First-principles data

r2SCAN with HSE06 band edges gives an O monovacancy (V_O) in magnesite (magnesium carbonate) a no. of unpaired e⁻ (charge +2) of 0.00, a no. of unpaired e⁻ (charge +1) of 1, a no. of unpaired e⁻ (charge 0) of 0.00 and a no. of unpaired e⁻ (charge -1) of 1. r2SCAN with HSE06 band edges predicts that P at the S position (P_S) in orthorhombic iron(II) disulfide (remark: further charges may be stable) has a no. of unpaired e⁻ (charge 0) of 1 and a no. of unpaired e⁻ (charge -1) of 0.00. r2SCAN with HSE06 band edges gives O vacancy in SrNb2O4 (Pbcm) (site 4d at 0.49 0.65 0.25) a no. of unpaired e⁻ (charge 0) of 0.00, a no. of unpaired e⁻ (charge -1) of 1 and a no. of unpaired e⁻ (charge -2) of 0.00. r2SCAN with HSE06 band edges predicts that Li at the Mg position (Li_Mg) in monoclinic Mg2HfO4 (C2/m) (remark: further charges may be stable) has a no. of unpaired e⁻ (charge 0) of 1 and a no. of unpaired e⁻ (charge -1) of 0.00. r2SCAN with HSE06 band edges predicts that N at the O position (N_O) in monoclinic ZnC2O4 (zinc oxalate) (P21/c) (site 4e at 0.2 0.2 0.82) (remark: further charges may be stable) has a no. of unpaired e⁻ (charge 0) of 1 and a no. of unpaired e⁻ (charge -1) of 0.00. r2SCAN with HSE06 band edges gives Si on Sb's site in NaBa4Sb3O12 (Im-3m) (remark: further charges may be stable) a no. of unpaired e⁻ (charge +1) of 0.00, a no. of unpaired e⁻ (charge 0) of 1 and a no. of unpaired e⁻ (charge -1) of 0.00. r2SCAN with HSE06 band edges predicts that Mo at the vanadium position (Mo_V) in tetragonal AlVO4 (aluminium vanadate) (I-4) (remark: further charges may be stable) has a no. of unpaired e⁻ (charge +1) of 0.00 and a no. of unpaired e⁻ (charge 0) of 1. r2SCAN with HSE06 band edges gives Al at the Ga position (Al_Ga) in rhombohedral Ga3O3(PO4) (R3m) a no. of unpaired e⁻ (charge +1) of 1 and a no. of unpaired e⁻ (charge 0) of 0.00. r2SCAN+rVV10 with HSE06 band edges gives a H monovacancy (V_H) in triclinic C7H10Al3FNO12P3 (P-1) (site 2i at 0.07 0.42 0.41) a no. of unpaired e⁻ (charge 0) of 1 and a no. of unpaired e⁻ (charge -1) of 0.00. r2SCAN with HSE06 band edges predicts that Cl at the O position (Cl_O) in pyrochlore lanthanum hafnium oxide (site 48f at 0.42 0.12 0.12) has a no. of unpaired e⁻ (charge +1) of 0.00 and a no. of unpaired e⁻ (charge 0) of 1. r2SCAN+rVV10 with HSE06 band edges gives N on S's site in r-BS (R-3m) a no. of unpaired e⁻ (charge 0) of 1 and a no. of unpaired e⁻ (charge -1) of 0.00. r2SCAN with HSE06 band edges predicts that an O monovacancy (V_O) in tetragonal BaSr4Au2O8 (I4/mmm) (remark: further charges may be stable) has a no. of unpaired e⁻ (charge +2) of 0.00, a no. of unpaired e⁻ (charge +1) of 1 and a no. of unpaired e⁻ (charge 0) of 0.00. r2SCAN with HSE06 band edges gives Ni at the Zn position (Ni_Zn) in tetragonal CuZn2AlS4 (I-42m) a no. of unpaired e⁻ (charge +1) of 3, a no. of unpaired e⁻ (charge 0) of 2 and a no. of unpaired e⁻ (charge -1) of 1. r2SCAN with HSE06 band edges gives W on Y's site in orthorhombic Y2W3O12 (Pbcn) (remark: further charges may be stable) a no. of unpaired e⁻ (charge +3) of 0.00, a no. of unpaired e⁻ (charge +2) of 1, a no. of unpaired e⁻ (charge +1) of 2 and a no. of unpaired e⁻ (charge 0) of 3. r2SCAN with HSE06 band edges predicts that an O monovacancy (V_O) in rhombohedral Li7NbO6 (R3) (site 9b at 0.05 0.68 0.1) (remark: The perfect crystal gains by a distortion that a defect or a carrier set off in another calculation, so it is probably unstable at 0 K, and these numbers are for the undistorted form) has a no. of unpaired e⁻ (charge +2) of 0.00, a no. of unpaired e⁻ (charge +1) of 1 and a no. of unpaired e⁻ (charge -1) of 1. r2SCAN+rVV10 with HSE06 band edges predicts that a S-on-Hg antisite (S_Hg) in cubic MgHg3S4 (P-43m) has a no. of unpaired e⁻ (charge +3) of 1, a no. of unpaired e⁻ (charge +2) of 0.00, a no. of unpaired e⁻ (charge +1) of 1, a no. of unpaired e⁻ (charge 0) of 0.00, a no. of unpaired e⁻ (charge -1) of 1 and a no. of unpaired e⁻ (charge -2) of 0.00.